First-principles data

FePd2Rh (I-4m2), at 4 GPa by rev-vdW-DF2 => volume 13.7 Å^3/atom
CrN2 (P63/mmc) by DFT-PBEsol => Hill-averaged shear modulus GH 253.2 GPa, Hill Young's modulus EH 612.8 GPa, elastic tensor component C11 555.2 GPa, elastic tensor component C12 174.4 GPa, elastic tensor component C13 168.3 GPa
Ba2SrAl2As4 (C2/m) by r2SCAN + spin-orbit coupling (remark: The undoped crystal's own electrons and holes change the coefficient by 10 μV/K or more up to 10¹⁸ per cm³ at 600 K and up to 10¹⁹ at 900 K, and the second set's often at heavier doping and lower temperature too. Those values, of which some even have their sign reversed, hang on the gap, and on giving electrons and holes the same relaxation time. r2SCAN usually makes a gap too narrow. HSE06 gives these bands a gap of 0.76 eV) => intrinsic thermopower at 300 K -311 μV K⁻¹, intrinsic thermopower at 600 K -179 μV K⁻¹, intrinsic thermopower at 900 K -146 μV K⁻¹
YCuSe2 (P2/m) by r2SCAN shifted to the HSE06 gap => theoretical offset of the absorption onset above the band gap 0.42 eV, threshold energy for direct absorption of 10 per micrometer 2.60 eV, absorption coefficient at 589 nm from direct transitions 2.6 per μm, maximum theoretical PV efficiency for a 0.5-micrometer-thick absorber (direct absorption only) 16.7 %
NiFeTeO6 (P4_2nm), evaluated at temperature T = 600 K by r2SCAN+U => intragranular κ_lat along the a axis (grain size 100 nm) 4.6 W m⁻¹ K⁻¹, κL along b in a single 100 nm grain 4.6 W m⁻¹ K⁻¹, single-grain lattice thermal conductivity κl (c axis, 100 nm grain) 5.2 W m⁻¹ K⁻¹
Na2ZnPo2 (Ibam) by DFT-HSE06 => theoretical electronic band gap 1.58 eV
HfTi2Rh2NiAl3 (Amm2) by r2SCAN+rVV10 => ΔEf -0.77 eV per atom
SrTc2O8 (R-3), evaluated at temperature T = 300 K by DFT-r2SCAN => 3rd-order/2nd-order force ratio in percent for thermal displacements with classical statistics 14
Hg2GeSe4 (I-4), free carriers (electrons) by r2SCAN + spin-orbit coupling (remark: The undoped crystal's own electrons and holes change the coefficient by 10 μV/K or more up to 10¹⁸ per cm³ at 900 K, and the second set's often at heavier doping and lower temperature too. Those values hang on the gap, and on giving electrons and holes the same relaxation time. r2SCAN usually makes a gap too narrow. HSE06 gives these bands a gap of 1.14 eV) => (S²σ/τ)_max at T = 900 K subject to abs(S) ≥ 100 μV/K 6.0 ×10¹⁰ W/(m K² s)
CdSn0.5Si0.5As2 (I-42d), random alloy by r2SCAN+rVV10 => ⟨dNN(Sn–As)⟩ 2.60 Å, ⟨dNN(Si–As)⟩ 2.38 Å
NdRhIn5 (P4/mmm), neutral rhodium vacancy, Rh-rich conditions by DFT-r2SCAN => defect formation energy 2.10 eV
PdSeO3 (C2/m), p-type conduction by r2SCAN + spin-orbit coupling (remark: The undoped crystal's own electrons and holes change the coefficient by 10 μV/K or more up to 10¹⁸ per cm³ at 600 K and up to 10¹⁹ at 900 K, and the second set's often at heavier doping and lower temperature too. Those values, of which some even have their sign reversed, hang on the gap, and on giving electrons and holes the same relaxation time. r2SCAN usually makes a gap too narrow. HSE06 gives these bands a gap of 2.18 eV) => S at carrier concentration 1e+18 cm⁻³ and T = 900 K -98 μV K⁻¹, S at carrier concentration 1e+19 cm⁻³ and T = 900 K 230 μV K⁻¹, S at carrier concentration 1e+20 cm⁻³ and T = 900 K 368 μV K⁻¹, S at carrier concentration 1e+21 cm⁻³ and T = 900 K 181 μV K⁻¹